Q: What does EAM (force field) give for FeNi5 (space group C2/m, monoclinic)?
A: The cell volume V (12 atoms) is 132.0 Å³.

Q: What does PBEsol give for GaVO4 (space group Cmmm, orthorhombic)?
A: The cell volume is 118.5 Å³ and the number of atoms in the cell is 12.

Q: What does LDA give for Ba2La2O2S3 (space group C2/m, monoclinic)?
A: The unit cell volume is 436.6 Å³ and the number of formula units Z is 2.

Q: What does SCAN give for MoAlGe (space group I4mm, tetragonal)?
A: The unit cell volume is 89.38 Å³, the number of atoms in the cell is 6 and the volume per atom is 14.90 Å³.

Q: What does MACE-MPA-0 (machine-learned potential) give for Hf3TiO8 (space group Cmmm, orthorhombic)?
A: The volume of the conventional unit cell is 252.5 Å³ and the number of formula units Z is 2.

Q: What does PET-OMAD-S+D3(BJ) (machine-learned potential) give for ZnAl2O4 spinel?
A: The conventional cell volume is 522.0 Å³ and the number of formula units Z is 8.

Task: estimate the PET-OMat-S (machine-learned potential) result for Pt5Ag (space group P4/mmm, tetragonal).
Answer: volume of the conventional unit cell (Z = 1) 95.44 Å³ and volume per atom 15.91 Å³

Task: estimate the r2SCAN+rVV10 result for Mg2SeS (space group R-3m, rhombohedral).
Answer: unit cell volume (hexagonal axes) 226.3 Å³ and number of formula units Z 3

Task: estimate the rev-vdW-DF2 result for RuIr3 (space group Cmmm, orthorhombic).
Answer: cell volume (Z = 2) 113.1 Å³ and volume per atom 14.14 Å³

Q: What does r2SCAN give for InBiS2 (space group P2/c, monoclinic)?
A: The unit cell volume (Z = 2) is 206.3 Å³.

Task: estimate the r2SCAN result for tetragonal ZrOS (space group P4/nmm).
Answer: volume of the unit cell (Z = 2) 82.67 Å³ and volume per atom 13.78 Å³

Task: estimate the r2SCAN result for NbNi (space group R-3m).
Answer: unit cell volume (hexagonal axes) 1094 Å³ and number of atoms in the cell 78

Task: estimate the r2SCAN result for PrPt3B (space group P4mm, tetragonal).
Answer: unit cell volume (Z = 1) 82.95 Å³

Task: estimate the r2SCAN+rVV10 result for Sr4Mn3ReSi4 (space group I-42m, tetragonal).
Answer: cell volume V 596.7 Å³ and number of formula units Z 2

Q: What does r2SCAN give for ordered LiHg1.5Zn0.5O2 (space group Pmm2, orthorhombic)?
A: The conventional cell volume (10 atoms) is 166.4 Å³.

Task: estimate the HSE06 result for celestine (SrSO4) (space group Pnma).
Answer: cell volume V 313.2 Å³ and number of atoms in the cell 24